Within r2SCAN with spin–orbit coupling, mobile electrons in Pt2CdZn (P4/mmm, no. 123) (remark: The undoped crystal's own electrons and holes change the coefficient by 10 μV/K or more up to 10²¹ per cm³ at 300 K, up to 10²¹ at 600 K and up to 10²¹ at 900 K, and the second set's often at heavier doping and lower temperature too. Those values hang on the overlap, and on giving electrons and holes the same relaxation time) is found to have a Seebeck coefficient at 600 K and a carrier concentration of 1e+18 cm⁻³ of 0 μV/K, a Seebeck coefficient at 600 K and a carrier concentration of 1e+19 cm⁻³ of 0 μV/K, a Seebeck coefficient at 600 K and a carrier concentration of 1e+20 cm⁻³ of 0 μV/K and a Seebeck coefficient at 600 K and a carrier concentration of 1e+21 cm⁻³ of 0 μV/K.